orthorhombic Ba3N [Cmme]
functional: SCAN+rVV10
cell volume V: 656.2 Å³
number of atoms in the cell: 16

α-AgVO3 [C2/c]
functional: r²SCAN+rVV10
cell volume V (Z = 8): 542.8 Å³

trigonal Mg2Y3Sn [P-3m1]
functional: mBEEF
conventional cell volume: 160.4 Å³
number of atoms in the cell: 6

orthorhombic TaNb3P4 [Imm2]
functional: r²SCAN
cell volume V: 255.0 Å³
number of formula units Z: 2

trigonal Mg3Nb6O11 [P-3m1]
functional: HSE
unit-cell volume (Z = 1): 234.2 Å³

HfO2 [P42/nmc]
functional: r²SCAN
volume of the conventional unit cell: 65.60 Å³
number of atoms in the cell: 6

tetragonal Li2BaTa2O7 [I4/mmm]
functional: PET-OMat-S (machine-learned potential)
unit cell volume: 299.3 Å³
number of formula units Z: 2

orthorhombic LaInTe2 [Amm2]
functional: HSE
volume of the conventional unit cell (8 atoms): 249.6 Å³